La2Mg4CoPt (Amm2); r2SCAN + spin-orbit coupling; orbital moment of Co for c-axis magnetisation: 0.067 Bohr magnetons; orbital moment of Pt for c-axis magnetisation: 0.005 Bohr magnetons; orbital moment μL of Co for spins parallel to the a axis: 0.076 Bohr magnetons; orbital moment μL of Pt for spins parallel to the a axis: -0.003 Bohr magnetons
Cu2Si (P-62m); r²SCAN; mean Bader effective charge QB of Cu: 0.03 e; mean Bader effective charge QB of Si: -0.07 e
LaZrTiIr2 (I-4m2); r²SCAN; CIE 1976 lightness: 75; redness (a*): 2; color parameter b*: 6; CIELAB chroma: 6
TlVHCl6 (P1); HSE; highest V on-site moment magnitude within atom-centered spheres: 0.92 Bohr magnetons
sodalite-type Mg4P6N12S, Tb_Mg; r2SCAN with HSE06 band edges; unpaired electron count excluding 4f shells at charge +1: 0.00; unpaired electron count excluding 4f shells at charge 0: 1; unpaired electron count excluding 4f shells at charge -1: 0.00; unpaired electron count excluding 4f shells at charge -3: 0.00
Sr2MgP2 (Cmc2_1); HSEsol, of the electrons alone, at long wavelengths; birefringence Δn: 0.045; real part of the refractive index: 2.609
tetragonal Ni3P (110) on a tetragonal Hf2Si (001) substrate; r2SCAN+rVV10; ideal work of separation (W_sep): 4.10 J/m^2; shortest interfacial contact distance: 2.44 angstrom; contact potential difference V_CPD: 0.551 eV
Ba2NiSn3 (P-62m); r²SCAN; ΔHf: -0.43 eV atom⁻¹
Ti2Sb3S4 (0 0 1) surface (P-1); r2SCAN+D4; surface formation energy: 0.14 J/m^2
Co0.75Nb0.1Si0.15 metallic glass; r²SCAN (remark: a learned potential made the glass; some cells are partly ordered; this method failed its lab check); lattice thermal conductivity κL at 300 K: 0.86 W/(m·K)
Ho5Os4Ge10 (P4/mbm); r²SCAN; Fermi-level DOS projected onto Ho 5d orbitals (per eV per Ho atom): 0.41; Fermi-level DOS projected onto Os 5d orbitals (per eV per Os atom): 0.92; Fermi-level DOS projected onto Ge 4s orbitals (per eV per Ge atom): 0.039; Fermi-level DOS projected onto Ge 4p orbitals (per eV per Ge atom): 0.31
Cu3Sn (R-3m); r²SCAN; imaginary part of the dielectric constant due to interband transitions at 0.5 eV: 137; imaginary part of the dielectric constant due to interband transitions at 0.75 eV: 82; imaginary part of the dielectric constant due to interband transitions at 1 eV: 55; imaginary part of the dielectric constant due to interband transitions at 1.25 eV: 41; imaginary part of the dielectric constant due to interband transitions at 1.5 eV: 37; imaginary part of the dielectric constant due to interband transitions at 2 eV: 26
Li5BiS4 (Immm); r2SCAN shifted to the HSE06 gap + spin-orbit coupling; calculated excess of the optical onset over the energy gap: 0.34 eV; direct optical absorption onset E_onset at 10 μm⁻¹: 2.96 eV; 589 nm absorption coefficient due to k-conserving transitions: 0.00 per μm; ideal solar cell efficiency η (thickness L = 0.5 μm, direct absorption): 15.1 %
AgSn2Sb (R-3m); GGA-PBEsol; calculated band gap: 0.00 eV
C13H13FO4 (P2_1); HSE; calculated band gap: 5.62 eV
Ca2CuIrO6 (C2/m); r2SCAN+U; Cu 3d electron count per atom (filled states): 9.2; DOS-weighted average of E − E_VBM over occupied Cu 3d states: -3.70 eV; Ir 5d electron count per atom (filled states): 6.0; DOS-weighted average of E − E_VBM over occupied Ir 5d states: -5.01 eV; O 2p electron count per atom (filled states): 5.1; DOS-weighted average of E − E_VBM over occupied O 2p states: -2.91 eV
FrAu2CuSe2 (C2/m), uniaxial strain ε = +2% along [010]; GGA-PBEsol; lowest zone-centre optic mode frequency (negative when imaginary): 34.19 cm^-1
LiInS2 (Pna21), on the r2SCAN structure; HSE06 with spin-orbit coupling; calculated minimum vertical gap between the valence and conduction bands: 3.29 eV; vs measured: band gap 3.59 eV (298 K)
TiTa2Nb6 (C2/m); r²SCAN; mean atomic volume: 17.9 Å^3/atom
ZnPt2In (Cmcm); DFT-LDA; ΔHf: -0.46 eV atom⁻¹
sodium iodate (NaIO3) (Pnma); a fit to the RPA's screening (on r2SCAN's bands); range-separation parameter μ: 1.33 Å⁻¹
C14H14S2 (P2_1/c); r2SCAN+rVV10; electron effective mass at 11° from the a axis: 2.6 mₑ; electron effective mass along b: 3.9 mₑ; effective electron mass at 11° to the ab-plane normal: 4.5 mₑ
CaBi2F11 (Ibam); r²SCAN; magnitude of CQ(Bi): 244 MHz; highest-frequency Bi NQR line: 40.5 MHz
Fe4Pt5Au (P4/mmm); r²SCAN; imaginary part of the dielectric constant due to interband transitions at 3 eV: 15; imaginary part of the dielectric constant due to interband transitions at 5 eV: 6.4
PtPdSe4 (C2/m), +1.5% biaxial strain parallel to (100); rVV10; lowest zone-centre optic mode frequency (negative when imaginary): 81.79 cm^-1
half-Heusler TiIrAs, p-type conduction; HSE06 + spin-orbit coupling; maximum PF/τ at 300 K: 8.6 ×10¹⁰ W/(m K² s); maximum PF/τ at 600 K: 35 ×10¹⁰ W/(m K² s); maximum PF/τ at 900 K: 73 ×10¹⁰ W/(m K² s)
NaTl2InCl4 (P2/m); r2SCAN+rVV10 shifted to the HSE06 gap; calculated excess of the optical onset over the energy gap: 0.16 eV; direct optical absorption onset E_onset at 10 μm⁻¹: 3.33 eV; 589 nm absorption coefficient due to k-conserving transitions: 0.21 per μm; ideal solar cell efficiency η (thickness L = 0.5 μm, direct absorption): 17.3 %
Ni17O4(AsO6)2(AsO4)4 (P2/m); r2SCAN+U; bulk modulus K: 159 GPa
LuNi3H (2 2 1) surface (Pm-3m), spin polarisation off; r²SCAN; WF: 4.03 eV
SrLaCu2P2 (P-3m1), same cell size and shape as SrLaPt2P2; GGA-PBEsol; electronic density of states near the Fermi level (within about 0.2 eV): 0.360 states/eV per atom; direction-averaged ωp: 2.442 eV; ab-plane unscreened plasma frequency: 2.924 eV; unscreened plasma frequency along c: 0.894 eV; direction-averaged resistivity scaling figure of merit (ρ0λ): 29.49 10⁻¹⁶ Ω m²; in-plane ρλ product: 20.85 10⁻¹⁶ Ω m²
Na7Ti16O32 (I-42m); r²SCAN; density ρ: 3.75 g cm⁻³; energy above the convex hull of competing phases: 51 meV/atom; cohesion energy: 6.17 eV atom⁻¹; Fermi-level density of states: 0.25 per eV per atom
Cu3AsSe2S2 (C2); r2SCAN + spin-orbit coupling (remark: The undoped crystal's own electrons and holes change the coefficient by 10 μV/K or more up to 10²¹ per cm³ at 300 K, up to 10²¹ at 600 K and up to 10²¹ at 900 K, and the second set's often at heavier doping and lower temperature too. Those values hang on the overlap, and on giving electrons and holes the same relaxation time. r2SCAN can close a real gap. HSE06 gives these bands a gap of 0.21 eV); S_undoped(300 K): 29 μV/K; S_undoped(600 K): 43 μV/K; S_undoped(900 K): 49 μV/K